First-principles data

AcAmB12 (P4/mmm) by DFT-r2SCAN → DOS at the Fermi level 0.090 per eV per atom